Formula	Symmetry	Method	Result
Li5CuO2Te	P4/mmm	MACE-MPA-0 (machine-learned potential)	volume of the conventional unit cell (Z = 1) 136.4 Å³
wurtzite gallium arsenide	-	PBEsol	unit-cell volume 90.66 Å³; number of atoms in the cell 4; volume per atom 22.66 Å³
TaZrC2	Pmmn	r²SCAN	unit-cell volume (8 atoms) 96.16 Å³; volume per atom 12.02 Å³
ScTeBr	C2/m	BEEF-vdW	volume of the conventional unit cell (Z = 4) 459.4 Å³